Co-Cu compound Co$_5$Cu$_3$ (Pmm2) by PBEsol+DMFT → calculated energy gap 0.00 eV
β-SnB$_4$O$_7$, Be$_{\mathrm{B}}$ defect, crystallographic site 4b, atomic coordinates (0.25, 0.82, 0.91) by r2SCAN with HSE06 band edges (remark: further charges may be stable) → acceptor ionization energy (0/-1) 1.01 eV, (0/-1) defect level below the bottom of the conduction band 3.78 eV
Mg-Zn-Al compound MgZn$_2$Al (Cmcm) by r2SCAN meta-GGA → λ at the reflectance dip 740 nm, R at the reflectance dip 69 %
Mn-Rh compound Mn$_3$Rh (Pm$\bar{3}$m), (111) face, t$_{film}$ = 4.1 Å by DFT (PBEsol) → WF 5.08 eV
Sr-Mg-Bi compound SrMg$_2$Bi$_2$ (P$\bar{3}$m1) by r2SCAN+rVV10 and r2SCAN → Frohlich constant for electrons 0.224, electron polaron binding energy 4.8 meV, polaronic electron mass 0.073 m0, dimensionless Fröhlich hole–phonon coupling constant 0.501, E$_b$ (hole polaron) 11 meV, polaron-renormalized hole effective mass 0.44 m0
ordered Ba$_{0.5}$Sr$_{0.5}$As$_2$ (Pm) by r2SCAN+rVV10 → u$_{rms}$(As) along a at 298 K 0.108 Å, RMS atomic displacement (As, b axis, 298 K) 0.095 Å, √⟨u_c²⟩ of As at 298 K 0.121 Å
thallium zinc indium bromide (TlZnInBr$_4$) (P2$_1$/m) by r2SCAN+rVV10 → electron effective mass m$_e$* along the b direction 0.45 m0, electron m* at 15° relative to the c axis 0.46 m0, electron mass in a direction 15° away from the perpendicular to the b–c plane 0.81 m0
β-Mn-type Pd$_3$Ag$_2$S, silver 3d core state, reference: silver, in space group 225 by r2SCAN meta-GGA → binding energy below the Fermi energy 368.12 eV, core-level ΔE$_b$ -0.18 eV, initial-state core-level shift -0.46 eV, screening contribution to ΔE$_B$ 0.28 eV
SrSn$_2$As$_2$(0001) [R$\bar{3}$m]/AlSb(111)B [F$\bar{4}$3m] by r2SCAN+rVV10 with HSE06 band edges (remark: this method failed a lab check: a barrier's change between two metals on one substrate) → n-type Schottky barrier height 0.925 eV, p-type Schottky barrier height 0.629 eV
chalcopyrite InAlAs2 (I-42d) by r2SCAN+rVV10 → ΔE$_{hull}$ 0.0 meV per atom, E$_{coh}$ 3.61 eV/atom, D$_{calc}$ 4.81 g/cm³
amorphous Al78Si22 oxide by r2SCAN+rVV10 (remark: a learned potential made the glass) → material density 3.03 g/cm³
scandium germanide (ScGe) (Pnma) by r2SCAN meta-GGA → shear modulus G 68.9 GPa, E 167 GPa, Poisson's ratio (μ) 0.21, D$_{calc}$ 5.13 g/cm³, bulk modulus B 97.6 GPa, universal anisotropic index 0.23
CdSnSbP (Cc) by r2SCAN+rVV10 shifted to the HSE06 gap → calculated excess of the optical onset over the energy gap 0.21 eV, direct absorption onset at α = 10 μm⁻¹ 1.70 eV, linear absorption coefficient (direct transitions, 589 nm) 34 per μm, η$_{max}$ of an ideal 0.5 μm thick solar cell (direct transitions only) 16.5 %
Ag$_2$CuSiS$_4$ (I$\bar{4}$) by r2SCAN meta-GGA → minimum Si–S interatomic distance 2.14 Å, minimum Cu–S interatomic distance 2.28 Å, minimum Ag–S interatomic distance 2.52 Å
yttrium iridium aluminum germanide (Y$_2$Ir$_4$AlGe$_3$) (P$\bar{4}$m2) by r2SCAN meta-GGA → EFG tensor eigenvalue V$_{zz}$ for Y 3.03 ×10²¹ V/m², EFG asymmetry parameter η at the Y site 0.45, EFG tensor eigenvalue V$_{zz}$ for Al -1.07 ×10²¹ V/m², EFG asymmetry parameter η at the Al site 0.00, magnitude of C$_Q$(Al) 3.80 MHz, position of the highest-frequency peak in the aluminum NQR spectrum 1.14 MHz
MgZnSnO4 (Imma) by r2SCAN meta-GGA → elastic stiffness C44 103 GPa, elastic stiffness C55 85.0 GPa, elastic stiffness C66 54.5 GPa